Calculated properties

NbMn2B2C [Cmmm] | PBE | conventional cell volume (12 atoms): 112.7 Å³ | volume per atom: 9.390 Å³
WHfSi2C4 [#156] | PET-OMAD-S (machine-learned potential) | conventional cell volume: 97.55 Å³ | number of formula units Z: 1
GdYO4 [Cm] | PBEsol | conventional cell volume (12 atoms): 154.6 Å³
ReSr2CsO6 [#85] | r²SCAN | conventional cell volume (20 atoms): 313.4 Å³ | volume per atom: 15.67 Å³